Calculated properties

compound, space group, functional, conduction-band effective mass [m0]
CuC4N10H10Br2, "P-1, triclinic", r²SCAN+rVV10, 20.00
HoSeF, Pnma, r²SCAN, 0.73